Crystal	Symmetry	Theory	Remark	Result
rhombohedral BaFSi	R$\bar{3}$m, no. 166	DFT-r2SCAN	-	unit cell volume (hexagonal axes) 414.6 Å³; number of formula units Z 6
monoclinic Cs$_{3}$P$_{5}$Ru$_{4}$	C2/m, no. 12	r2SCAN+rVV10	-	unit cell volume 577.9 Å³; number of atoms in the cell 24
monoclinic O$_{9}$Pb$_{3}$Ti$_{2}$Zr	Pm, no. 6	DFT-PBEsol	-	unit cell volume 197.5 Å³; number of formula units Z 1
AuPN$_{2}$	I$\bar{4}$2d, no. 122	DFT-PBEsol	-	unit cell volume (16 atoms) 176.6 Å³
trigonal C$_{3}$N$_{3}$Nb$_{4}$Zr$_{2}$	P3m1, no. 156	DFT-PBE	-	unit cell volume (Z = 1) 136.8 Å³; volume per atom 11.40 Å³
Co3Al	P-3m1	PET-OMat-S (machine-learned potential)	not the ground state	unit cell volume 46.22 Å³; number of atoms in the cell 4; volume per atom 11.55 Å³
tetragonal CsAlF$_{4}$ (cesium tetrafluoroaluminate)	P4/mmm, no. 123	r2SCAN0	-	unit cell volume (6 atoms) 88.38 Å³
tetragonal LaS$_{3}$Sb$_{4}$Sc$_{4}$Sr$_{2}$	I4/mmm, no. 139	DFT-r2SCAN	-	unit cell volume 728.3 Å³; number of atoms in the cell 28
HfZrSn2S8	C2/m	DFT-r2SCAN	-	unit cell volume 568.5 Å³; number of formula units Z 2; volume per atom 23.69 Å³
trigonal C$_{6}$Ta$_{4}$VW	P3m1, no. 156	rev-vdW-DF2	-	unit cell volume (Z = 1) 126.7 Å³
tetragonal CdPb$_{2}$SnTe$_{4}$	P4mm, no. 99	DFT-r2SCAN	-	unit cell volume (Z = 1) 261.1 Å³; volume per atom 32.64 Å³
monoclinic EuKS$_{4}$Si	P2$_{1}$, no. 4	AM05	-	unit cell volume 358.5 Å³; number of atoms in the cell 14
tetragonal KO$_{6}$TaTi$_{2}$	P4mm, no. 99	RPBE	not the ground state	unit cell volume 151.5 Å³; number of atoms in the cell 10
hexagonal MoSe$_{4}$W	P$\bar{6}$m2, no. 187	rev-vdW-DF2	-	unit cell volume (6 atoms) 125.6 Å³
orthorhombic BaCaCu$_{10}$	Pmmm, no. 47	DFT-r2SCAN	-	unit cell volume (12 atoms) 187.9 Å³; volume per atom 15.66 Å³
tetragonal Cd$_{11}$Sr	I4$_{1}$/amd, no. 141	DFT-r2SCAN	-	unit cell volume (48 atoms) 1107 Å³; volume per atom 23.06 Å³